Computed values

MgZn3O4 (Cm) was studied in r²SCAN, where its specific heat capacity at 300 K equals 0.552 J/g·K. Within r²SCAN, A-La2O3 is found to have a specific heat capacity at 300 K of 0.340 J/g·K. 2H-MoS2 (P63/mmc) was studied in r2SCAN+rVV10, where its specific heat capacity at 300 K equals 0.392 J/g·K. BeP2 (C2/c) was studied in r²SCAN, where its specific heat capacity at 300 K equals 0.776 J/g·K. Zn8Se7S (F-43m) was studied in r²SCAN, where its specific heat capacity at 300 K equals 0.342 J/g·K. Within r²SCAN, low clinoenstatite MgSiO3 is found to have a specific heat capacity at 300 K of 0.810 J/g·K. Within r²SCAN, Zn2Ge3O8 (P4332) is found to have a specific heat capacity at 300 K of 0.492 J/g·K.